DFT results

Calculations on Ba2Ta2O7 (Cmcm) with r²SCAN+rVV10 yield a unit cell volume (44 atoms) of 639.8 Å³.